| crystal | method | remark | result |
|---|---|---|---|
| GaN channel with an a-Nb0.7Hf0.3O2.35 dielectric | r2SCAN with hybrid band edges | a learned potential made the glass | valence-band offset (GaN minus Nb0.7Hf0.3O2.35) 1.51 eV |
| Ta in contact with a-ZrO2 | r2SCAN with HSE06 band edges | a learned potential made the glass; doubtful | barrier height ΦBp 3.95 eV |
| crystalline WZrN2 in contact with a-HfSiO4 | r2SCAN with HSE06 band edges | a learned potential made the glass; doubtful | barrier height ΦBp 4.021 eV |
| Mg3Nb in contact with a-SiO2 | r2SCAN with HSE06 band edges | a learned potential made the glass; doubtful | barrier height ΦBp 5.837 eV |
| Ir3Cd in contact with a-SiO2 | r2SCAN with HSE06 band edges | a learned potential made the glass; doubtful | barrier height ΦBp 5.21 eV |
| FeB-type ZrGe(001)/monoclinic Bi2In4S9(101) | r2SCAN+rVV10 with HSE06 band edges | this method failed a lab check: a barrier's change between two metals on one substrate | barrier height ΦBp 1.95 eV |
| TaTi on amorphous SiO2 | r2SCAN with HSE06 band edges | a learned potential made the glass; doubtful | barrier height ΦBp 5.327 eV |
| amorphous Ta0.5Tm0.5O1.71N0.19 on 4H-SiC | r2SCAN with hybrid band edges | a learned potential made the glass; 4f levels left out | valence-band offset (4H-SiC minus Ta0.5Tm0.5O1.71N0.19) 1.85 eV |